First-principles data

Crystal  Symmetry  Method  Result
cubic CaLaAgCu  F-43m  r²SCAN  minimum optical phonon frequency ω_min at the Γ point (imaginary modes negative) 55.44 cm⁻¹; average linear thermal expansion coefficient at 300 K 15.92 ×10⁻⁶ K⁻¹; average Grüneisen parameter at 300 K 1.490; heat capacity at constant pressure (300 K) 101.76 J/(mol K); entropy at 298.15 K 188.64 J/(mol K)
cubic Ni4AuS8  F-43m  r²SCAN  energy above the convex hull 106 meV/atom; cohesive energy Ec 3.81 eV per atom; electronic density of states at the Fermi level N(EF) 0.46 per eV per atom; bare electronic specific heat coefficient γ 14.2 mJ/(mol K²); theoretical density 5.11 g/cc; formation energy with SOC -0.297 eV per atom
Ba6CuAg2  P21/c  r²SCAN  energy above the convex hull 36 meV/atom; cohesive energy Ec 2.52 eV per atom; electronic density of states at the Fermi level N(EF) 0.73 per eV per atom; bare electronic specific heat coefficient γ 15.57 mJ/(mol K²); theoretical density 4.44 g/cc
orthorhombic DyThNi4  Pmmm  r²SCAN, harmonic  upper edge divided by lower edge of the lowest-frequency gap in the r2SCAN phonon spectrum (set to 1 without a gap) 1; zero-point energy EZP from r2SCAN phonons 23.9 meV/atom; r²SCAN-calculated S_vib at 298 K 244.2 J/(mol K)
tetragonal Sr2Pd3AlSi4  P-4m2  r²SCAN  energy above the convex hull 51 meV/atom; cohesive energy Ec 4.49 eV per atom; electronic density of states at the Fermi level N(EF) 0.34 per eV per atom; bare electronic specific heat coefficient γ 8.1 mJ/(mol K²); theoretical density 5.64 g/cc
triclinic Mg2MnAsO6  P1  r²SCAN+U  heat capacity at constant volume (50 K) 10 J/(mol K); heat capacity at constant volume (100 K) 50 J/(mol K); heat capacity at constant volume (200 K) 132 J/(mol K); heat capacity at constant volume (298 K) 179 J/(mol K); heat capacity at constant volume (600 K) 228 J/(mol K); heat capacity at constant volume (1000 K) 241 J/(mol K)
orthorhombic Cs2AgNbSe4  Fddd  r²SCAN+rVV10  vibrational entropy at 50 K 85.6 J/(mol K); vibrational entropy at 100 K 176.8 J/(mol K); vibrational entropy at 200 K 295.2 J/(mol K); vibrational entropy at 298 K 369.6 J/(mol K); vibrational entropy at 600 K 506.4 J/(mol K); vibrational entropy at 1000 K 608.0 J/(mol K)
monoclinic Ni2Mn3O8  C2/m  r²SCAN+U, quasi-harmonic to first order, at constant pressure, with the electrons' part, if any  heat capacity at constant pressure at 300 K (r2SCAN+U) 233 J/(mol K)